Ga3SrTe4 (P-3m1, trigonal) was studied in r²SCAN+rVV10, where its total magnetic moment per atom equals 0.0 Bohr magnetons per atom.
Li2HfN2 (P-3m1) was studied in PBEsol, where its total magnetic moment per atom equals 0.0 Bohr magnetons per atom.